Ni₂LaSi₂ [#139] by DFT-r2SCAN => unit cell volume (10 atoms) 162.8 Å³, volume per atom 16.28 Å³
Nb4Li3 [P6/mmm] by MACE-MPA-0 (machine-learned potential) => cell volume 112.9 Å³, number of formula units Z 1
ZnSn₂CdO₄ [#25] by r2SCAN+D3(BJ) => volume of the unit cell (8 atoms) 134.0 Å³, volume per atom 16.75 Å³
ZnBeSe₂ [#26] by DFT-PBEsol => volume of the unit cell 156.2 Å³, number of formula units Z 2, volume per atom 19.53 Å³
Nb₂B [#160] by MACE-MPA-0 (machine-learned potential) => conventional cell volume (hexagonal axes) 261.7 Å³, number of formula units Z 6
Bi₂Cs₃I₆Cl₃ [#164] by optB86b-vdW => cell volume 583.2 Å³, number of atoms in the cell 14
rock-salt BaTe [Fm-3m] by DFT-PBE => volume of the unit cell 353.9 Å³, number of atoms in the cell 8
AgMoZr₂ [#123] by SevenNet-l3i5 (machine-learned potential) (remark: doubtful: it relaxed to a cell whose proportions differ from the given one's by over 8%) => conventional cell volume (Z = 1) 79.91 Å³
NiIrLaCa [#38] by PET-OMat-S (machine-learned potential) => cell volume (8 atoms) 185.9 Å³
Mo₇WCa₈Sr₈Ba₈O₄₈ [#216] by DFT-r2SCAN => conventional cell volume 4611 Å³, number of formula units Z 4, volume per atom 14.41 Å³
CdMgSe₂ [#160] by MACE-MPA-0 (machine-learned potential) => unit cell volume (hexagonal axes) 343.9 Å³, number of formula units Z 3
MoHf₂ [#12] by DFT-r2SCAN => cell volume 235.8 Å³, number of atoms in the cell 12
Sn2GeSe3 [P-3m1] by DFT-PBE => conventional cell volume 156.5 Å³, number of atoms in the cell 6
ReAg₂Cl₆ [#148] by r2SCAN+rVV10 => unit-cell volume (hexagonal axes) 607.8 Å³, number of atoms in the cell 27
CdNaP [#62] by DFT-r2SCAN => unit cell volume 250.7 Å³, number of formula units Z 4
B1 CdTe by DFT-PBE => unit cell volume 227.6 Å³, number of formula units Z 4
AlBe₂LiGe₄S₈Cl₈ [#9] by DFT-r2SCAN => volume of the conventional unit cell (96 atoms) 2426 Å³, volume per atom 25.27 Å³
SnHfS₄ [#12] by PBE+D3(BJ) => unit cell volume 267.4 Å³, number of atoms in the cell 12, volume per atom 22.28 Å³
Zn₃CeAs₃ [#40] by DFT-r2SCAN => volume of the conventional unit cell (28 atoms) 617.4 Å³, volume per atom 22.05 Å³
MgSb₂O₆ [#136] by DFT-r2SCAN => unit cell volume 201.8 Å³, number of formula units Z 2
PbSr₃O₄ [#42] by DFT-r2SCAN => conventional cell volume 558.4 Å³, number of formula units Z 4, volume per atom 17.45 Å³
Ni₂Co₃Si₁₀ [#166] by DFT-PBEsol => unit cell volume (hexagonal axes) 568.3 Å³, number of formula units Z 3
CoRu₂ [#15] by DFT (LDA) => cell volume (Z = 4) 143.9 Å³
Zn₂CdSTe₂ [#119] by DFT-PBEsol => unit cell volume 319.4 Å³, number of atoms in the cell 12